DFT results

At the DFT-r2SCAN level, PdPtAu2 (R3m) shows an E above hull of 66 meV atom⁻¹, a cohesive energy of the solid of 4.17 eV per atom, a density of states at the Fermi level of 0.51 per eV per atom, a band-structure Sommerfeld coefficient γ_band of 4.80 mJ/(mol K²), a ρ_calc of 17.75 g cm⁻³ and a formation energy E_f calculated with spin–orbit coupling (SOC) of -0.020 eV per atom.
At the r2SCAN+U level, Pu2ThF11 (Ibam, no. 72) shows an E above hull of 47 meV atom⁻¹, a density of states at the Fermi level of 0.45 per eV per atom, a band-structure Sommerfeld coefficient γ_band of 15.0 mJ/(mol K²), a ρ_calc of 6.12 g cm⁻³ and a N(EF) including spin-orbit coupling of 0.49 per eV per atom.
According to DFT-r2SCAN, Sr5ZnIn4 (P4/mmm) has an E above hull of 34 meV atom⁻¹, a cohesive energy of the solid of 2.47 eV per atom, a density of states at the Fermi level of 0.56 per eV per atom, a band-structure Sommerfeld coefficient γ_band of 13.1 mJ/(mol K²) and a ρ_calc of 4.90 g cm⁻³.
At the DFT-r2SCAN level, Fe3Y2Si5 (Ibam, no. 72) shows an E above hull of 9 meV atom⁻¹, a cohesive energy of the solid of 5.11 eV per atom, a density of states at the Fermi level of 0.29 per eV per atom, a band-structure Sommerfeld coefficient γ_band of 6.9 mJ/(mol K²) and a ρ_calc of 5.38 g cm⁻³.
At the DFT-r2SCAN level, BaRh2In5 (Immm) shows an E above hull of 23 meV atom⁻¹, a cohesive energy of the solid of 3.64 eV per atom, a density of states at the Fermi level of 0.50 per eV per atom, a band-structure Sommerfeld coefficient γ_band of 9.36 mJ/(mol K²) and a ρ_calc of 7.88 g cm⁻³.
According to DFT-r2SCAN, In3AgCa4 (P4/mmm, no. 123) has an E above hull of 16 meV atom⁻¹, a cohesive energy of the solid of 2.80 eV per atom, a density of states at the Fermi level of 0.48 per eV per atom, a band-structure Sommerfeld coefficient γ_band of 9.12 mJ/(mol K²) and a ρ_calc of 4.63 g cm⁻³.
According to DFT-r2SCAN, Ti4Mn2Ge5 (Ibam) has an E above hull of 16 meV atom⁻¹, a cohesive energy of the solid of 4.60 eV per atom, a density of states at the Fermi level of 0.50 per eV per atom, a band-structure Sommerfeld coefficient γ_band of 13.1 mJ/(mol K²) and a ρ_calc of 6.64 g cm⁻³.
According to DFT-r2SCAN, Al5Ca4Ge6 (Cmc2_1, no. 36) has an E above hull of 71 meV atom⁻¹, a cohesive energy of the solid of 3.77 eV per atom, a density of states at the Fermi level of 0.20 per eV per atom, a band-structure Sommerfeld coefficient γ_band of 6.9 mJ/(mol K²) and a ρ_calc of 3.75 g cm⁻³.
At the DFT-r2SCAN level, HfCuGe (Pnma) shows an E above hull of 16 meV atom⁻¹, a cohesive energy of the solid of 5.25 eV per atom, a density of states at the Fermi level of 0.40 per eV per atom, a band-structure Sommerfeld coefficient γ_band of 2.79 mJ/(mol K²), a ρ_calc of 11.1 g cm⁻³ and a formation energy E_f calculated with spin–orbit coupling (SOC) of -0.532 eV per atom.
According to DFT-r2SCAN, InWNb6 (Pm-3, no. 200) has an E above hull of 5 meV atom⁻¹, a cohesive energy of the solid of 6.17 eV per atom, a density of states at the Fermi level of 0.63 per eV per atom, a band-structure Sommerfeld coefficient γ_band of 12.00 mJ/(mol K²), a ρ_calc of 9.81 g cm⁻³ and a formation energy E_f calculated with spin–orbit coupling (SOC) of -0.052 eV per atom.
At the DFT-r2SCAN level, ZnPtSb (F-43m, no. 216) shows an E above hull of 55 meV atom⁻¹, a cohesive energy of the solid of 3.70 eV per atom, a density of states at the Fermi level of 0.33 per eV per atom, a band-structure Sommerfeld coefficient γ_band of 2.31 mJ/(mol K²), a ρ_calc of 10.69 g cm⁻³ and a formation energy E_f calculated with spin–orbit coupling (SOC) of -0.446 eV per atom.
According to DFT-r2SCAN, Pd5GdAs (P4/mmm, no. 123) has an E above hull of 0.0 meV atom⁻¹, a cohesive energy of the solid of 4.60 eV per atom, a density of states at the Fermi level of 0.36 per eV per atom, a band-structure Sommerfeld coefficient γ_band of 5.88 mJ/(mol K²) and a ρ_calc of 10.61 g cm⁻³.
According to DFT-r2SCAN, Y2Mn3Si5 (P4/mnc) has an E above hull of 0.0 meV atom⁻¹, a cohesive energy of the solid of 4.71 eV per atom, a density of states at the Fermi level of 0.41 per eV per atom, a band-structure Sommerfeld coefficient γ_band of 9.5 mJ/(mol K²) and a ρ_calc of 5.16 g cm⁻³.
According to DFT-r2SCAN, Sn2GaRh4Y (R-3m, no. 166) has an E above hull of 67 meV atom⁻¹, a cohesive energy of the solid of 5.08 eV per atom, a density of states at the Fermi level of 0.53 per eV per atom, a band-structure Sommerfeld coefficient γ_band of 10.00 mJ/(mol K²), a ρ_calc of 9.82 g cm⁻³ and a formation energy E_f calculated with spin–orbit coupling (SOC) of -0.675 eV per atom.
At the r2SCAN+rVV10 level, Nb6EuCl18 (R-3, no. 148) shows an E above hull of 33 meV atom⁻¹, a cohesive energy of the solid of 4.43 eV per atom, a density of states at the Fermi level of 0.47 per eV per atom, a band-structure Sommerfeld coefficient γ_band of 27.8 mJ/(mol K²) and a ρ_calc of 3.52 g cm⁻³.
According to DFT-r2SCAN, GaCo5Mg2Si2 (P4/mbm, no. 127) has an E above hull of 102 meV atom⁻¹, a cohesive energy of the solid of 4.10 eV per atom, a density of states at the Fermi level of 0.32 per eV per atom, a band-structure Sommerfeld coefficient γ_band of 7.4 mJ/(mol K²) and a ρ_calc of 6.18 g cm⁻³.
At the DFT-r2SCAN level, Pd5YS (P4/mmm, no. 123) shows an E above hull of 125 meV atom⁻¹, a cohesive energy of the solid of 4.56 eV per atom, a density of states at the Fermi level of 0.56 per eV per atom, a band-structure Sommerfeld coefficient γ_band of 9.31 mJ/(mol K²) and a ρ_calc of 9.36 g cm⁻³.
According to r2SCAN+rVV10, TiCr2Te6 (C2/m, no. 12) has an E above hull of 22 meV atom⁻¹, a cohesive energy of the solid of 3.56 eV per atom, a density of states at the Fermi level of 0.34 per eV per atom, a band-structure Sommerfeld coefficient γ_band of 7.20 mJ/(mol K²), a ρ_calc of 6.24 g cm⁻³ and a formation energy E_f calculated with spin–orbit coupling (SOC) of -0.513 eV per atom.
According to DFT-r2SCAN, SrNiRhSn2 (P4/nmm) has an E above hull of 0.0 meV atom⁻¹, a cohesive energy of the solid of 4.24 eV per atom, a density of states at the Fermi level of 0.43 per eV per atom, a band-structure Sommerfeld coefficient γ_band of 5.10 mJ/(mol K²), a ρ_calc of 7.60 g cm⁻³ and a formation energy E_f calculated with spin–orbit coupling (SOC) of -0.560 eV per atom.
At the DFT-r2SCAN level, V3TaC2As2 (P3m1, no. 156) shows an E above hull of 35 meV atom⁻¹, a cohesive energy of the solid of 5.99 eV per atom, a density of states at the Fermi level of 0.49 per eV per atom, a band-structure Sommerfeld coefficient γ_band of 9.20 mJ/(mol K²), a ρ_calc of 8.49 g cm⁻³ and a formation energy E_f calculated with spin–orbit coupling (SOC) of -0.617 eV per atom.
At the DFT-r2SCAN level, CuTi5 (Cmmm, no. 65) shows an E above hull of 82 meV atom⁻¹, a cohesive energy of the solid of 4.53 eV per atom, a density of states at the Fermi level of 0.76 per eV per atom, a band-structure Sommerfeld coefficient γ_band of 10.74 mJ/(mol K²) and a ρ_calc of 5.13 g cm⁻³.
At the DFT-r2SCAN level, Ag4SF2 (P2/m, no. 10) shows an E above hull of 85 meV atom⁻¹, a cohesive energy of the solid of 2.97 eV per atom, a density of states at the Fermi level of 0.20 per eV per atom, a band-structure Sommerfeld coefficient γ_band of 3.29 mJ/(mol K²) and a ρ_calc of 6.74 g cm⁻³.
At the DFT-r2SCAN level, YMg10Ag2 (Fmmm) shows an E above hull of 19 meV atom⁻¹, a cohesive energy of the solid of 2.17 eV per atom, a density of states at the Fermi level of 0.50 per eV per atom, a band-structure Sommerfeld coefficient γ_band of 15.3 mJ/(mol K²) and a ρ_calc of 3.17 g cm⁻³.
According to DFT-r2SCAN, EuAgSeF (P4/nmm) has an E above hull of 16 meV atom⁻¹, a cohesive energy of the solid of 4.32 eV per atom, a density of states at the Fermi level of 0.24 per eV per atom, a band-structure Sommerfeld coefficient γ_band of 2.24 mJ/(mol K²) and a ρ_calc of 7.53 g cm⁻³.